Calculated properties

formula & space group & functional & result \\
\hline
C$_5$H$_4$N$_2$O$_2$ & P2$_1$/m & vdW-DF3-opt1 & cell volume V 239.9 Å³; number of formula units Z 2 \\
Ag3In & P-3m1 & PET-OMat-S (machine-learned potential) & unit cell volume (Z = 1) 77.75 Å³ \\
LiPdIn2 & Fm-3m & DFT (LDA) & unit cell volume 266.1 Å³; number of atoms in the cell 16 \\
φ-AgIn2 & I4/mcm & SevenNet-0 (machine-learned potential) & unit cell volume (Z = 4) 282.8 Å³ \\
Ga5NP4 & R3m & MACE-MPA-0 (machine-learned potential) & unit-cell volume (hexagonal axes) 570.2 Å³; number of atoms in the cell 30 \\
MgAlGaHfO6 & R3 & r²SCAN-L & volume of the conventional unit cell (hexagonal axes, Z = 3) 304.1 Å³ \\
Cr4Mn2CAs & P-3m1 & DFT-HSE06 & unit-cell volume (8 atoms) 89.02 Å³ \\
Mn2SnTiO6 & R3 & DFT (LDA) & unit cell volume (hexagonal axes, 30 atoms) 318.9 Å³ \\
BaSeAsPO$_8$ & Cm & DFT-r2SCAN & cell volume V 345.8 Å³; number of formula units Z 2; volume per atom 14.41 Å³ \\
Ni$_4$PdAlGa$_2$ & P4/mmm & DFT-r2SCAN & unit cell volume (Z = 1) 96.29 Å³ \\
ZnN4H8Br2 & C2/m & DFT-PBEsol & cell volume V 299.7 Å³; number of atoms in the cell 30 \\
CuCoS2 & P21/m & DFT-r2SCAN & unit cell volume (8 atoms) 128.2 Å³; volume per atom 16.02 Å³ \\
SnSi7Ge8 & Cm & GFN1-xTB (tight binding) & volume of the unit cell (32 atoms) 755.9 Å³ \\
Ge$_4$OF$_6$ & R3 & r²SCAN+rVV10 & unit cell volume (hexagonal axes) 639.3 Å³; number of atoms in the cell 33; volume per atom 19.37 Å³ \\
Ag$_5$Cu & Cm & PET-MAD-S 1.6 (machine-learned potential) & volume of the unit cell (12 atoms) 197.9 Å³ \\
Ba$_2$ZrTiO$_6$ & Pmm2 & SevenNet-l3i5+D3(BJ) (machine-learned potential) & volume of the conventional unit cell 142.0 Å³; number of formula units Z 1 \\
SmIrSi & Pnma & DFT-r2SCAN & unit cell volume 221.4 Å³; number of formula units Z 4 \\
SrAu$_3$Ge$_3$ & P2$_1$/m & DFT-r2SCAN & cell volume V 330.0 Å³; number of atoms in the cell 14; volume per atom 23.57 Å³ \\
Hf2VPd2 & I4/mmm & DFT-HSE06 & volume of the conventional unit cell 177.8 Å³; number of formula units Z 2; volume per atom 17.78 Å³ \\
Sr$_3$Cr$_4$O$_7$ & Cmmm & r²SCAN+U & volume of the unit cell 382.5 Å³; number of formula units Z 2 \\
Nb2Ru7Co & P3m1 & DFT-r2SCAN & cell volume 141.2 Å³; number of atoms in the cell 10; volume per atom 14.12 Å³ \\
Ag$_2$Nb$_3$S$_6$Te & Amm2 & WC & unit-cell volume 456.7 Å³; number of atoms in the cell 24; volume per atom 19.03 Å³ \\
LiCd2P2 & I4/mmm & rev-vdW-DF2 & conventional cell volume 210.4 Å³; number of formula units Z 2 \\
ZrCu & P4/nmm & DFT-PBEsol & conventional cell volume 67.49 Å³; number of atoms in the cell 4 \\